MgPb2Se3 (P-3m1) (+2.4% biaxial strain in the (0001) plane) was studied in DFT (LDA), where its strain energy equals 7.999 meV/atom and its average in-plane normal stress (+ tensile, − compressive) equals 2.082 GPa.